Compound	Space group	Case	Method	Direction-averaged lattice thermal conductivity κ_lat at 300 K from the HSE06 phonon BTE [W m⁻¹ K⁻¹]	κ_L along the lowest-κ direction at 300 K (HSE06, BTE) [W m⁻¹ K⁻¹]	Lattice thermal conductivity anisotropy ratio κ_max/κ_min at 300 K (BTE, HSE06)	HSE06 mean relative line width of the phonon modes at 300 K from the Peierls-Boltzmann equation [%]
tetragonal platinum(II) sulfide	P4₂/m, tetragonal	temperature: 300	Boltzmann equation in the hybrid HSE06	42.08	38.99	1.12	0.10